First-principles data

We ran r²SCAN on W in Ag at 450 K and found that its ΔG_seg at grain boundaries is -0.033 eV, its E_seg at the most stable site is -0.082 eV and its misfit volume ΔV is -0.340 Å³.
When Be in the Au matrix (T = 800 K) is calculated with r²SCAN, the ΔG_seg at grain boundaries is -0.442 eV, the E_seg at the most stable site is -0.811 eV and the misfit volume ΔV is -4.278 Å³.